Calculated properties

According to r2SCAN, tetragonal SnGeN2 [I-42d] (keeping the ZnGeN2 lattice) (remark: doubtful: two programs disagree under PBEsol) has an avg. NN distance at the Sn site (4 neighbors) of 2.172 angstrom.